{"compound": "cubic Li₂AuSb", "space_group": "F4̄3m", "method": "r2SCAN meta-GGA", "crystal density [g/cc]": 7.85, "crystal binding energy relative to isolated atoms [eV/atom]": 2.86, "DOS at EF [per eV per atom]": 0.05}